Calculations on HfGa7 (space group Fm-3m) with rev-vdW-DF2 yield a volume of the unit cell (32 atoms) of 581.5 Å³ and a volume per atom of 18.17 Å³.

With r²SCAN, we obtain for Ba2Ac3AsS4 (space group I4/mmm) a volume of the unit cell of 621.0 Å³ and a number of formula units Z of 2.

With SevenNet-l3i5 (machine-learned potential), we obtain for Hg2OTe (space group I-42d) (remark: doubtful: it relaxed to a cell whose proportions differ from the given one's by over 8%) a volume of the unit cell (Z = 4) of 408.9 Å³.

With PBEsol, we obtain for KLaSSe (space group R3m) a volume of the unit cell (hexagonal axes) of 356.4 Å³ and a number of formula units Z of 3.

With PET-OMat-S (machine-learned potential), we obtain for BiRuO3 (space group Pm-3m) a volume of the unit cell (Z = 1) of 62.88 Å³.

With rVV10, we obtain for C4O6 (space group P21/c) a volume of the unit cell of 222.8 Å³ and a number of atoms in the cell of 20.

Calculations on Hf2CrN3 (space group Fmmm) with PET-OMat-S (machine-learned potential) yield a volume of the unit cell of 262.9 Å³, a number of formula units Z of 4 and a volume per atom of 10.96 Å³.

Calculations on Hg2Zn4S3Se3 (space group P3m1) with HSE06 yield a volume of the unit cell (12 atoms) of 281.9 Å³ and a volume per atom of 23.49 Å³.

Calculations on Zr3Mn2Si3 (space group Cmcm) with r²SCAN yield a volume of the unit cell (Z = 4) of 533.1 Å³.

Calculations on ScPdCu4 (space group F-43m) with r²SCAN yield a volume of the unit cell (24 atoms) of 321.9 Å³ and a volume per atom of 13.41 Å³.

Calculations on CsAlSeS (space group Ama2) with PBEsol yield a volume of the unit cell (Z = 4) of 560.2 Å³.

With r²SCAN, we obtain for TaTiCo6 (space group Pmm2) (remark: doubtful) a volume of the unit cell of 96.55 Å³ and a number of atoms in the cell of 8.

Calculations on Be2Zn2SeS3 (space group C2) with BEEF-vdW yield a volume of the unit cell of 288.5 Å³ and a number of atoms in the cell of 16.

With rVV10, we obtain for digallium pentatelluride (Ga2Te5) (space group C2/c) a volume of the unit cell of 2782 Å³, a number of formula units Z of 12 and a volume per atom of 33.12 Å³.

Calculations on sodium metabismuthate (NaBiO3) (space group R3c) with HSE06 yield a volume of the unit cell (hexagonal axes, 30 atoms) of 389.4 Å³.

Calculations on AuScTe2 (space group I-42d) with HSE06 yield a volume of the unit cell (16 atoms) of 531.1 Å³.

Calculations on CuIn2AsTe2 (space group I-4m2) with r2SCAN+rVV10 yield a volume of the unit cell of 351.1 Å³ and a number of atoms in the cell of 12.

Calculations on PdMn (space group P4/mmm) with r²SCAN (remark: not the ground state) yield a volume of the unit cell of 30.08 Å³, a number of formula units Z of 1 and a volume per atom of 15.04 Å³.

With r²SCAN, we obtain for LaZn3As3 (space group P63/mmc) a volume of the unit cell (14 atoms) of 315.0 Å³.

Calculations on calcium selenogallate (CaGa2Se4) (space group I-4) with PET-OMAD-S (machine-learned potential) yield a volume of the unit cell of 356.1 Å³, a number of formula units Z of 2 and a volume per atom of 25.44 Å³.

With HSE06, we obtain for YTaN2O (space group Pnma) a volume of the unit cell (20 atoms) of 243.3 Å³.

With PBEsol, we obtain for Sn3SiGe (space group R3m) a volume of the unit cell (hexagonal axes) of 873.3 Å³ and a number of formula units Z of 6.

Calculations on Ti3NiN (space group Cmcm) with r²SCAN yield a volume of the unit cell (Z = 4) of 253.4 Å³.

With HSE06, we obtain for Cs2CaI4 (space group I4/mmm) a volume of the unit cell (14 atoms) of 735.5 Å³.